We ran r2SCAN meta-GGA on NaSrIrH$_{6}$ (F$\bar{4}$3m) and found that its conventional cell volume (36 atoms) is 413.6 Å³.

When Si$_{5}$C$_{3}$ (P$\bar{4}$3m) is calculated with GGA-PBEsol, the conventional cell volume (8 atoms) is 100.3 Å³.

We ran GGA-PBEsol on LiAgTaNbO$_{6}$ (R3) and found that its conventional cell volume (hexagonal axes, 30 atoms) is 343.6 Å³ and its volume per atom is 11.45 Å³.

When Ba$_{2}$Ce$_{4}$Ru$_{11}$ (P$\bar{3}$m1) is calculated with r2SCAN meta-GGA, the conventional cell volume (Z = 1) is 347.3 Å³.

We ran r2SCAN+D4 on ullmannite-type IrSbS and found that its conventional cell volume is 221.6 Å³ and its number of formula units Z is 4.

When B2CO (P3m1) is calculated with rev-vdW-DF2, the conventional cell volume is 29.83 Å³, the number of atoms in the cell is 4 and the volume per atom is 7.458 Å³.

When ordered GaP$_{0.5}$As$_{0.5}$ (Pmn2$_{1}$) is calculated with PET-OMAD-S (machine-learned potential), the conventional cell volume is 170.7 Å³ and the number of atoms in the cell is 8.

We ran PBEsol+D3 on cubic Rb$_{2}$TeBr$_{6}$ and found that its conventional cell volume (Z = 4) is 1157 Å³.